YCoSi (P4/nmm) / r2SCAN / heat of formation: -0.71 eV atom⁻¹